Simulation summary

La2Sc2Si2N (space group I4/mmm)
functional: r2SCAN
mean Bader charge on lanthanum atoms: 1.39 e
mean Bader charge on scandium atoms: 1.63 e
mean Bader charge on silicon atoms: -2.08 e
mean Bader charge on nitrogen atoms: -1.89 e

ZrNi3Zn2 (space group P-3m1)
functional: r2SCAN
Drude plasma energy ħΩ_p: 3.66 eV
r.m.s. Fermi speed: 3.56 ×10⁵ m/s
figure of merit ρ0λ: 13.9 ×10⁻¹⁶ Ω m²
lowest free-carrier plasma energy: 2.54 eV
Drude plasma energy (maximum over directions): 4.11 eV
ρλ along the most favorable axis: 11.3 ×10⁻¹⁶ Ω m²

LiCdWF8 (space group I-4)
functional: r²SCAN+U
calculated Eg: 3.4 eV

MnPdS2(10-10) (space group R-3m), 5.4 Å thick film
functional: HSE06
net magnetization: 0.7 μ_B/atom

α-quartz SiO2, diffusion of O-site S via O vacancies, neutral charge state
functional: RPA+ on HSE06's orbitals
remark: At the highest saddle the closed shell isn't the lowest electronic state; this method missed its lab check
ΔEm ([0 0 1] direction): 5.13 eV

Pu2(CN2)3 (space group C2/m)
functional: r2SCAN
conduction-band effective mass: 4.10 m₀

K3YNb2O8 (space group P-3m1)
functional: r²SCAN+D3(BJ)
orientationally averaged electronic relative permittivity εr,∞: 3.091
direction-averaged n(0): 1.758
signed birefringence (nε − nω): 0.039

FeCo3Al2 (space group P-3m1)
functional: Meep, on r²SCAN+rVV10
extinction ratio of the wire grid at 193 nm: 26.2 dB
193 nm transmittance as a wire-grid polarizer: 28 %